Calculated properties

crystal  symmetry  method  result
Nb$_{2}$Sm$_{5}$O$_{12}$  #12  r2SCAN shifted to the HSE06 gap  index of refraction for b-polarized light (589 nm) 1.36; index of refraction for c-polarized light (589 nm) 1.63; n(589 nm) for E ⊥ bc 2.16
CsEuS$_{2}$O$_{8}$  #147  r2SCAN shifted to the HSE06 gap  RI at 589 nm (polarization ⊥ c) 1.63; index of refraction for c-polarized light (589 nm) 1.66